amorphous HfSiO4, interstitial Fe atom (Fe_{i}), mean value for the sites sampled
functional: HSE06 hybrid DFT
remark: this method missed its lab check; a learned potential made the glass
vertical level above valence band (charge +3 to +2): 2.19 eV
vertical level below conduction band (charge +3 to +2): 3.75 eV
vertical level above valence band (charge +2 to +1): 5.14 eV
vertical level below conduction band (charge +2 to +1): 0.79 eV
vertical level above valence band (charge +1 to +2): 2.56 eV
vertical level below conduction band (charge +1 to +2): 3.38 eV

amorphous GeO2, interstitial H atom (H_{i}), mean value for the sites sampled
functional: HSE06 hybrid DFT
remark: this method missed its lab check; a learned potential made the glass; often inside a band
vertical level above valence band (charge 0 to -1): 5.49 eV
vertical level below conduction band (charge 0 to -1): -0.30 eV